DFT results

At the r2SCAN+U level, CoGaRhO4 (space group P4122) shows a ΔE_hull of 33 meV per atom and a mass density of 6.60 g/cm³.
At the EAM (force field) level, ordered W0.75Mo0.25Ta2 (space group Immm) (at 16 GPa) shows a frequency of the lowest Γ-point optical mode (negative values denote imaginary frequencies) of 67.90 cm⁻¹.
At the GGA-PBEsol level, RuNiAl2 (space group Cmmm) shows a bulk modulus K of 196 GPa.
At the r2SCAN with HSE06 band edges level, Sc vacancy in YScO3 (space group Ibca) (site 8b at 0.25 0.25 0.25) (remark: further charges may be stable) shows a transition level ε(+/3+) measured from the VBM of 0.73 eV, a transition level ε(+/3+) measured down from the CBM of 4.89 eV, a transition level ε(3-/2-) measured from the VBM of 1.63 eV and a transition level ε(3-/2-) measured down from the CBM of 3.98 eV.
At the r²SCAN level, FeRhAl2 (space group P4/mmm) shows a hyperbolic bandwidth of 0.00 eV and a mean ε2 over 800–2500 nm (interband only, no Drude term) of 31.
At the r2SCAN+rVV10 level, a-Si0.66Ba0.18Al0.16O0.551N0.793 (remark: a learned potential made the glass; this method failed its lab check; its conductivities tend to be low) shows a κAF(100 K) of 0.345 W/m·K, a κAF(150 K) of 0.524 W/m·K, a κAF(200 K) of 0.659 W/m·K, a κAF(250 K) of 0.758 W/m·K, a κAF(400 K) of 0.933 W/m·K and a κAF(500 K) of 0.994 W/m·K.
According to r2SCAN+rVV10, Sr3GeTe4 (space group Pmn21) has a bulk modulus K of 34 GPa.
At the r²SCAN level, YNiRuB2 (space group I-4m2) shows an interband ε2 at 0.5 eV of 28, an interband ε2 at 0.75 eV of 42, an interband ε2 at 1 eV of 23, an interband ε2 at 1.25 eV of 16, an interband ε2 at 1.5 eV of 18 and an interband ε2 at 2 eV of 20.
According to GGA-PBEsol, Ba2SrIn (space group P4/mmm) has a density of states N(E) averaged over approximately EF ± 0.4 eV of 1.125 states/eV per atom, a Hill shear modulus of 9.55 GPa, an E_VRH of 23.56 GPa, a C11 of 27.86 GPa, a C12 of 8.02 GPa and a C13 of 11.37 GPa.
According to r²SCAN, Sc4AuC2 (space group Cmcm) has a Sc–C nearest-neighbor distance of 2.28 Å and a Sc–Au nearest-neighbor distance of 2.74 Å.
At the PET-OMAD-S (machine-learned potential) level, IrAl2 (space group P-62m) (remark: without LO-TO splitting) shows a highest-frequency Γ mode without LO–TO splitting of 426 cm⁻¹.
At the r2SCAN+rVV10 with HSE06 band edges level, fcc Pt(111) on a rhombohedral B(10-11) substrate (remark: this method failed a lab check: a barrier's change between two metals on one substrate) shows a ΦBn of 1.70 eV and a ΦBp of 0.355 eV.
According to r²SCAN, Sr2CuAgAs2(11-24) (space group P-6m2) (terminated by Sr2CuAgAs2 over Sr2CuAgAs2) has an E_CBM − ESS (lowest unoccupied surface state) of 0.12 eV and an average surface stress (fxx + fyy)/2 (positive in tension) of 0.5 N/m.
According to r²SCAN, ThRhGa (space group P-62m) has a Rh–Ga nearest-neighbor distance of 2.65 Å and a Th–Rh nearest-neighbor distance of 2.98 Å.
According to HSE, WTe2 (space group P-6m2) has a calculated Eg (direct) of 1.39 eV, a calculated Eg^SOC of 0.97 eV and a calculated minimum direct band gap with spin-orbit coupling of 1.03 eV. In experiments on WTe2 (1T'), the band gap is 0.06 eV (monolayer, film, epitaxial, approximate, spin-orbit gap, STS and ARPES).
According to r²SCAN, Ir-193 Mossbauer data on YRhIr2B2 (space group Cmmm) has an isomer shift at Ir nuclei with respect to a metallic Ir absorber of 0.17 mm/s.
At the r2SCAN+rVV10 level, C9H10EuN3O9 (space group P-1) shows a C44 of 12.1 GPa, a C55 of 13.5 GPa, a C66 of 17.1 GPa, a C14 of 4.1 GPa, a C15 of -7.5 GPa and a C16 of 13.2 GPa.
According to r²SCAN, Zr4InSiC2 (space group P-6m2) has a D(EF) of 0.35 per eV per atom.
At the r²SCAN level, CaPdAl3 (space group Pnma) shows a modulus of rigidity of 42.8 GPa, a Young's modulus of 109 GPa, a transverse contraction ratio of 0.27, a mass density of 3.91 g/cm³, a bulk modulus of 79.4 GPa and an A^U of 0.32.
At the r²SCAN level, Sc2MgRh3 (space group P4/mmm) shows an absorption cross section per particle volume (C_abs/V) for a small sphere immersed in water, 400 to 700 nm of 23 μm²/μm³ and an absorption cross section per particle volume (C_abs/V) for a small sphere immersed in water, 700 to 1350 nm of 5.1 μm²/μm³.
At the r²SCAN level, Mn3C (space group Pnma) shows a ħω_p of 2.40 eV, an rms Fermi velocity ⟨v_F²⟩^(1/2) of 2.17 ×10⁵ m/s, a ρ0 × λ of 20.1 ×10⁻¹⁶ Ω m², a smallest intraband plasma frequency of 2.32 eV, an ωp,max of 2.49 eV and a ρ0λ along the best axis of 19.6 ×10⁻¹⁶ Ω m².
According to r²SCAN, BaNd2PtO5 (space group P4/mbm) (at 300 K) has a third-order force as a percentage of the second-order force for classical thermal displacements of 15, a percentage of the inverse lifetime of heat-carrying phonons due to four-phonon collisions of 11 and a coherence contribution to lattice thermal conductivity in percent of 14.
At the HSE level, K2CuInCl6 (space group Fm-3m) shows a calculated Eg (direct) of 1.26 eV, a calculated Eg^SOC of 1.25 eV and a calculated minimum direct band gap with spin-orbit coupling of 1.25 eV.
At the r²SCAN level, IrF3(0001) (space group R-3c) (terminated by a half layer of Ir over 3 F, from the bulk band edges) shows a surface ionization potential (IP) of 7.23 eV.